We ran r²SCAN+D3(BJ)-ATM on SrBa$_{3}$Ge$_{2}$S$_{8}$ (Pm, monoclinic) and found that its mean electronic relative permittivity is 4.556 and its long-wavelength refractive index (mean over directions) is 2.135.
We ran r2SCAN on Pt$_{7}$TiGe$_{2}$ (I4/mmm, tetragonal) and found that its energy of formation is -0.6 eV/atom.
We ran r²SCAN+rVV10 shifted to the HSE06 gap on C$_{16}$H$_{14}$CuIN$_{2}$S$_{3}$ (P$\bar{1}$, triclinic) and found that its refractive index at 589 nm (at 12° from c) is 1.87, its refractive index at 589 nm (at 46° from b) is 1.96 and its refractive index at 589 nm (at 43° from a) is 2.11.
We ran r2SCAN on PbAg$_{2}$Cs$_{3}$F$_{9}$ (P$\bar{3}$m1, trigonal) and found that its field gradient Vzz (Ag) is -0.24 ×10²¹ V/m², its field gradient's asymmetry (Ag) is 0.00, its field gradient Vzz (Pb) is -0.95 ×10²¹ V/m² and its field gradient's asymmetry (Pb) is 0.00.